Simulation summary

1. As5GaIn5N in Cm, under 2 GPa pressure: DFT-r2SCAN DOS near E_F (about ±0.4 eV) 0.093 states/eV per atom